DFT results

Formula  Space group  Method  Remark  Result  measured
ScYS2  P4/mmm  PET-OMAD-S (machine-learned potential)  -  αV/3 (300 K) 10.93 ppm/K; Grüneisen parameter at 300 K 1.626; heat capacity Cp at 300 K 91.84 J/(mol K); entropy S at T = 298.15 K 111.20 J/(mol K)  -
Al12Mg16La  I-43m  r2SCAN  -  E_hull 11 meV per atom; cohesive energy per atom 2.63 eV atom⁻¹; density of states at the Fermi energy 0.38 per eV per atom; γ_band 25.8 mJ/(mol K²); volumetric mass density 2.42 g/cc  -
Ag4Mg8La  I4/mmm  r2SCAN  -  E_hull 2 meV per atom; cohesive energy per atom 2.43 eV atom⁻¹; density of states at the Fermi energy 0.54 per eV per atom; γ_band 16.5 mJ/(mol K²); volumetric mass density 4.61 g/cc  -
Fe4Ni3  P6/mmm  r2SCAN  -  E_hull 87 meV per atom; cohesive energy per atom 4.67 eV atom⁻¹; density of states at the Fermi energy 0.48 per eV per atom; γ_band 7.91 mJ/(mol K²); volumetric mass density 8.19 g/cc  -
Al2O3  C2/m  r2SCAN  -  entropy of lattice vibrations at 50 K 0.5 J/(mol K); entropy of lattice vibrations at 100 K 5.5 J/(mol K); entropy of lattice vibrations at 200 K 27.5 J/(mol K); entropy of lattice vibrations at 298 K 54.0 J/(mol K); entropy of lattice vibrations at 600 K 121.0 J/(mol K); entropy of lattice vibrations at 1000 K 180.0 J/(mol K)  Al2O3 (corundum, R-3c): standard entropy 12.17 cal/(mol K) (298 K)
PaTh2N3  C2/m  r2SCAN  -  E_hull 0.0 meV per atom; cohesive energy per atom 7.19 eV atom⁻¹; density of states at the Fermi energy 0.44 per eV per atom; γ_band 6.24 mJ/(mol K²); volumetric mass density 12.37 g/cc; energy of formation including the spin-orbit interaction -1.754 eV atom⁻¹  -
FeMnGe2  Cmmm  PBEsol+DMFT  -  Sommerfeld constant 14.928 mJ/(mol K²)  -
Al5Ni4Co  P3m1  PBEsol+DMFT  -  Sommerfeld constant 23.24 mJ/(mol K²)  -
ordered HfIrCoGa0.5Al0.5  P-4m2  PBEsol+DMFT  -  Sommerfeld constant 19.304 mJ/(mol K²)  -
melt-quenched amorphous Te0.42Ge0.34Se0.24  -  r2SCAN+rVV10  a learned potential made the glass  lattice vibrational entropy at 300 K 5.30 k_B per atom; zero-point energy per atom 23.4 meV per atom  -
Sc2Zr  R32  r2SCAN  -  E_hull 20 meV per atom; cohesive energy per atom 4.57 eV atom⁻¹; density of states at the Fermi energy 1.12 per eV per atom; γ_band 7.95 mJ/(mol K²); volumetric mass density 4.14 g/cc  -
BaLaAgTe2Se  Cmcm  r2SCAN+rVV10  -  entropy of lattice vibrations at 50 K 51.0 J/(mol K); entropy of lattice vibrations at 100 K 124.8 J/(mol K); entropy of lattice vibrations at 200 K 219.0 J/(mol K); entropy of lattice vibrations at 298 K 276.6 J/(mol K); entropy of lattice vibrations at 600 K 380.4 J/(mol K); entropy of lattice vibrations at 1000 K 456.6 J/(mol K)  -
Y4GeS3  I4/mmm  r2SCAN  -  E_hull 0.0 meV per atom; cohesive energy per atom 5.69 eV atom⁻¹; density of states at the Fermi energy 0.31 per eV per atom; γ_band 5.76 mJ/(mol K²); volumetric mass density 4.88 g/cc  -
AlCo9V2  P4/mmm  r2SCAN  -  E_hull 102 meV per atom; cohesive energy per atom 4.69 eV atom⁻¹; density of states at the Fermi energy 0.86 per eV per atom; γ_band 24.5 mJ/(mol K²); volumetric mass density 8.29 g/cc  -
Cu5Sn4 with 3/15 of the Cu sublattice occupied by Zn  -  r2SCAN  -  volume change on formation from the elements -4.39 %; formation enthalpy -0.0085 eV/atom; energy with respect to the most stable combination of other phases 0.0529 eV/atom  -
In3CuSc4  P4/mmm  r2SCAN  -  E_hull 19 meV per atom; cohesive energy per atom 3.88 eV atom⁻¹; density of states at the Fermi energy 0.63 per eV per atom; γ_band 11.92 mJ/(mol K²); volumetric mass density 5.81 g/cc  -